Computed values

## brownmillerite Sr2In2O5 (Ima2), N on O's site
the study of a defect (r2SCAN, along one configuration coordinate) results
full width at half-maximum (FWHM) of the defect-related PL band at 300 K: 0.54 eV
Huang–Rhys parameter S of the defect center: 20.6